DFT results

formula; symmetry; theory; magnetic moment per formula unit [μB]
LiFeNiGe; F-43m; r2SCAN; 0.00
Zr₂SiAs₃; Pmc2₁; r2SCAN; 0.00